* tetragonal Cs3ScF6 (cesium hexafluoroscandate) in P4/mnc: r2SCAN shifted to the HSE06 gap onset of direct absorption at 1 per μm 8.69 eV, calculated onset above band gap 0.28 eV, onset of direct absorption at 10 per μm 9.17 eV, direct absorption at 589 nm 0.00 per μm, efficiency of an ideal solar cell 0.5 μm thick by direct absorption 0.0 %
* orthorhombic K2AgP in Cmcm: r2SCAN+rVV10 shear modulus 14.0 GPa, Young's modulus 35.9 GPa, Poisson ratio 0.28, density 3.29 g/cm³, hydrostatic bulk modulus 27.2 GPa, universal anisotropy index 1.3
* inverse perovskite Ti3InN, -2.4% [001] uniaxial strain, lateral dimensions fixed: hybrid DFT (HSE06) energy relative to the unstrained cell 0.167 meV/atom, uniaxial stress, positive in tension -1.281 GPa
* Sc2CuSi in Amm2: DFT (r2SCAN) width of hyperbolic range 0.00 eV, mean interband ε2 from 800 to 2500 nm 31
* monoclinic Na3HoCl6(010) in P2_1/c, outermost layer Cl, subsurface Cl, from the bulk band edges: hybrid DFT (HSE06) (remark: 4f levels left out) surface electron affinity 1.8 eV
* rhombohedral In5Te6 in R-3m: r2SCAN+rVV10 volume 31 Å³/atom
* D022 tantalum trialuminide: HSE06+SOC undoped Seebeck coefficient (300 K) -16 μV/K, undoped Seebeck coefficient (600 K) -6 μV/K, undoped Seebeck coefficient (900 K) 0 μV/K
* Sc5Si2Sb2 in Cmce: DFT (r2SCAN) states at the Fermi level 0.72 per eV per atom
* monoclinic NaTlMgI4 in P2_1/m: r2SCAN+rVV10 energy above hull 60 meV/atom, cohesive energy 2.68 eV/atom, density 4.69 g/cm³, formation energy with spin-orbit coupling -1.057 eV/atom
* tetragonal Rh2ZnGa in P4/mmm: hybrid DFT (HSE06) volume 13 Å³/atom
* Mg(BH4)2 in F222: DFT (r2SCAN) electron mass (along c) 0.78 m_e, electron mass (along b) 0.78 m_e, electron mass (along a) 0.83 m_e
* monoclinic GaTaO4 (gallium tantalate) in C2/m: G0W0+BSE binding energy of the lowest direct exciton 1.080 eV, energy of the lowest bright exciton 5.712 eV, refractive index at 589 nm with excitons 2.043
* Mg3Co2In7 in C2/c: DFT (r2SCAN) mean Bader charge (Mg) 1.51 e, mean Bader charge (Co) -1.06 e, mean Bader charge (In) -0.34 e
* CaAl12O19 in P63/mmc, holes: r2SCAN+SOC Seebeck coefficient at 600 K (doping 1e+18 per cm³) 625 μV/K, Seebeck coefficient at 600 K (doping 1e+19 per cm³) 427 μV/K, Seebeck coefficient at 600 K (doping 1e+20 per cm³) 229 μV/K, Seebeck coefficient at 600 K (doping 1e+21 per cm³) 43 μV/K
* tetragonal C20H20AgF6N4P in I-4: r2SCAN+rVV10 energy above hull 207 meV/atom, cohesive energy 4.87 eV/atom, density 1.80 g/cm³
* P-3m1 CaI2(0001) on P4mm BaTiO3(210): r2SCAN+rVV10 work of separation 0.291 J/m², shortest distance across 3.07 Å, interface dipole -0.419 eV